DFT results

Crystal  Symmetry  Functional  Unit-cell volume (Z = 1) [Å³]
HfZr2AlC4  Pmmm  LAK  99.91